DFT (PBEsol) gives Hf2V3Ag (No. 166) a frequency of the lowest Γ-point optical mode (negative values denote imaginary frequencies) of 97.85 cm⁻¹.

WC gives double perovskite Rb2NaInF6 a frequency of the lowest Γ-point optical mode (negative values denote imaginary frequencies) of -60.50 cm⁻¹.